First-principles data

1. Fm-3m NbN(100) on Pnma AlO2H(100), fit 2: r²SCAN+rVV10 with HSE06 band edges (remark: this method failed a lab check: a barrier's change between two metals on one substrate) n-type SBH 2.64 eV, p-type SBH 5.21 eV
2. Pu2CuRbS4 (space group Cmcm, orthorhombic): r²SCAN shifted to the HSE06 gap theoretical absorption onset energy minus bandgap 0.02 eV, energy at which direct absorption first reaches 10 per micrometre 1.66 eV, coefficient of direct absorption for 589 nm light 5.8 per μm, ideal solar conversion efficiency of a 0.5 micron thick PV cell without phonon-assisted absorption 31.1 %
3. Ni2HfY (space group P4/mmm, tetragonal): r2SCAN E_form -0.38 eV/atom
4. GaZnCo (space group Pmmm, orthorhombic): r2SCAN bandwidth of hyperbolic dispersion 0.00 eV, average interband dielectric loss factor ε″ over the 800–2500 nm band 49
5. ordered Mg0.5Cd0.5Te (space group R3m, rhombohedral), missing tellurium atom, under growth conditions most conducive to the defect, on the 3a site at (0, 0, 0.88): r²SCAN+rVV10 with HSE06 band edges E_f(q = +2, EF = E_VBM) 0.03 eV, E_f(q = 0, EF = E_VBM) 2.13 eV, E_f(q = -1, EF = E_VBM) 3.88 eV, E_f(q = -2, EF = E_VBM) 5.76 eV, E_f(q = -3, EF = E_VBM) 8.80 eV
6. CsLiZrF6 (space group P312): PBEsol static dielectric constant ε0 6.5
7. SnPtRuSc (space group I-4m2, tetragonal), neutral antisite scandium on the tin sublattice, vs. pure elements, 32 atoms/cell: r2SCAN E_f -0.86 eV
8. Ag6Sc2MgCa3 (space group I4mm, tetragonal): PBEsol mean atomic volume 21.4 Å³/atom
9. Au5Ir2La4 (space group P2/m, monoclinic): r2SCAN number of electrons in occupied 5d states per La atom 2.1, DOS-weighted average of E − EF over occupied La 5d states -2.96 eV, number of electrons in occupied 4f states per La atom 0.2, DOS-weighted average of E − EF over occupied La 4f states -2.40 eV, number of electrons in occupied 5d states per Ir atom 8.1, DOS-weighted average of E − EF over occupied Ir 5d states -2.49 eV
10. Pd3Mg2Sb (space group P-3m1, trigonal): OFR2 mean atomic volume 16.3 Å³/atom
11. SrLaAgSe3 (space group Cmcm): r2SCAN lowest q = 0 optical phonon frequency ν_opt (minus sign if imaginary) 40.04 cm⁻¹, mean high-frequency relative permittivity 6.345, directionally averaged long-wavelength refractive index 2.519
12. CsRbIn2Cl8 (space group I-4): r²SCAN+rVV10 effective mass of electrons in the (001) plane 0.64 m_0, electron effective mass along the c axis 0.70 m_0
13. Sn2CaSr3O8 (space group Pm, monoclinic): r2SCAN direction-averaged hole mass mh (harmonic mean) 3.059 m_0, Γ-point frequency of the computational cell's topmost phonon branch 606.2 cm⁻¹, alloy formation enthalpy from the Pbam parent compounds Ca2SnO4 and Sr2SnO4 6.837 meV per atom
14. C16H16N2O10Zn (space group P1, triclinic): r²SCAN+rVV10 E above hull 187 meV per atom, cohesive energy 4.99 eV/atom, ρ_calc 1.87 g/cm³
15. Ti6Co3Li3O16 (space group P21, monoclinic): HSE06 theoretical Eg (direct) 1.14 eV
16. BaHfP2 (space group R-3m): r2SCAN shear elastic modulus 48.6 GPa, E 120 GPa, Poisson's ratio 0.24, ρ_calc 6.38 g/cm³, bulk modulus B 76.2 GPa, AU 0.95
17. Os3NiSc2 (space group R-3m, rhombohedral): HSE06 theoretical band gap Eg 0.00 eV
18. C5H6BrClN4 (space group C2/c, monoclinic): r²SCAN+rVV10 shifted to the HSE06 gap long-wavelength refractive index 1.84, electronic contribution to the dielectric constant 3.39, n(589 nm) 1.89, long-wavelength birefringence 0.250, Δn(589 nm) 0.269, Abbe number (νd) 22
19. Ba6PN2F3 (space group C2/m): r²SCAN + spin-orbit coupling spin-orbit-induced spin splitting in the valence band 0.00 meV, linear-in-k valence-band spin-splitting parameter 0.00 eV Å, CB spin splitting 0.00 meV, conduction-band spin-splitting coefficient α 0.00 eV Å
20. ZnMgSeS (space group P1, triclinic): PBEsol lowest q = 0 optical phonon frequency ν_opt (minus sign if imaginary) 54.03 cm⁻¹
21. Zn2Rh4ZrGe (space group P4/mmm, tetragonal): r2SCAN orbital-resolved DOS at EF for Zr 4d (eV⁻¹ per Zr atom) 0.18, orbital-resolved DOS at EF for Rh 4d (eV⁻¹ per Rh atom) 0.20, orbital-resolved DOS at EF for Zn 3d (eV⁻¹ per Zn atom) 0.005, orbital-resolved DOS at EF for Ge 4s (eV⁻¹ per Ge atom) 0.071, orbital-resolved DOS at EF for Ge 4p (eV⁻¹ per Ge atom) 0.15
22. Al2ZnPdRh2Zr3 (space group Amm2, orthorhombic): r2SCAN mean atomic volume 17.1 Å³/atom
23. zinc-blende SiGe (space group F-43m), interstitial H next to interstitial H, an ordered alloy: HSE06 spin magnetic moment in the 0 charge state 0 Bohr magnetons
24. Sn2In3Pd2AgCu4 (space group Cm, monoclinic): r2SCAN lattice parameter a 7.553 Å, b-axis length 4.385 Å, c 14.09 Å, ρ_calc 8.362 g/cm³, mean NN distance 2.565 Å, average distance from Ag to its 10 nearest neighbors 2.874 Å
25. wurtzite BeO (space group P63mc, hexagonal): r2SCAN E above hull 0.0 meV per atom, cohesive energy 6.30 eV/atom, ρ_calc 3.03 g/cm³ [experiment: cohesive energy = 280.55 kcal/mol, or 6.0829 eV per atom (single crystal, atomization enthalpy at 298.15 K), density = 3.03 g/cm³ (293 K)]
26. Mo2MnS4 (space group C2/m, monoclinic): r2SCAN E_form -0.91 eV/atom
27. zeta′-SnAu5 (10-11) surface, outermost layer a half layer of Sn, subsurface Au: r2SCAN γ_surf 0.71 J/m²
28. V2ZrSe4 (space group Cm, monoclinic), temperature: 600 K: r2SCAN lattice thermal conductivity along the a axis within a single 100 nm grain 1.8 W/(m·K), κL along b in a single 100 nm grain 2.6 W/(m·K), κL ∥ c (within one 100 nm grain) 1.6 W/(m·K)
29. Cu2ZnMnS4 (space group I-42m): r2SCAN (remark: without LO-TO splitting) highest Γ-point phonon frequency 343 cm⁻¹
30. Ca2Ni2Si (space group Immm): r2SCAN bandwidth of hyperbolic dispersion 0.55 eV, average interband dielectric loss factor ε″ over the 800–2500 nm band 18
31. Sn2Y (space group Cmcm, orthorhombic): r2SCAN incompressibility 63 GPa
32. BiNaCl6 (space group R-3m, rhombohedral): BEEF-vdW mean atomic volume 35.5 Å³/atom